At the DFT-r2SCAN level, NaAlS2 (No. 160) shows a unit cell volume (hexagonal axes, 12 atoms) of 215.9 Å³.

At the MACE-MPA-0 (machine-learned potential) level, YHfCu (No. 129) shows a unit cell volume (Z = 2) of 134.5 Å³.